Computed values

Zn8Ti7MoN16 (P1)
functional: r²SCANh
maximum local magnetic moment: 0.88 Bohr magnetons
saturation magnetic polarisation Js: 0.00 T
energy gain of the FM state over the most stable alternative spin configuration: -1 meV per magnetic atom

tetragonal iron cobalt silicide (Fe6CoSi) (P4/mmm)
functional: r2SCAN
maximum local magnetic moment: 2.66 Bohr magnetons
saturation magnetic polarisation Js: 2.17 T
absolute spin polarisation at the Fermi level: 35 %
energy gain of the FM state over the most stable alternative spin configuration: 69 meV per magnetic atom